Computed values

ZnScGe (P6_3/mmc) / DFT (r2SCAN) / 11 component of the elastic stiffness tensor in Voigt notation: 194 GPa / 12 component of the elastic stiffness tensor in Voigt notation: 69.5 GPa / 13 component of the elastic stiffness tensor in Voigt notation: 54.0 GPa / 33 component of the elastic stiffness tensor in Voigt notation: 104 GPa / 44 component of the elastic stiffness tensor in Voigt notation: 68.2 GPa
AgCu2Pd9 (P4/mmm) / DFT (r2SCAN) / 11 component of the elastic stiffness tensor in Voigt notation: 209 GPa / 12 component of the elastic stiffness tensor in Voigt notation: 152 GPa / 13 component of the elastic stiffness tensor in Voigt notation: 152 GPa / 33 component of the elastic stiffness tensor in Voigt notation: 209 GPa / 44 component of the elastic stiffness tensor in Voigt notation: 74.2 GPa / 66 component of the elastic stiffness tensor in Voigt notation: 71.4 GPa
FeYB14 (Imma) / DFT (r2SCAN) / 44 component of the elastic stiffness tensor in Voigt notation: 194 GPa / 55 component of the elastic stiffness tensor in Voigt notation: 218 GPa / 66 component of the elastic stiffness tensor in Voigt notation: 176 GPa
Cu3SrS3 (R-3) / DFT (r2SCAN) / 11 component of the elastic stiffness tensor in Voigt notation: 116 GPa / 12 component of the elastic stiffness tensor in Voigt notation: 55.4 GPa / 13 component of the elastic stiffness tensor in Voigt notation: 40.4 GPa / 33 component of the elastic stiffness tensor in Voigt notation: 107 GPa / 44 component of the elastic stiffness tensor in Voigt notation: 25.1 GPa / 14 component of the elastic stiffness tensor in Voigt notation: 0.5 GPa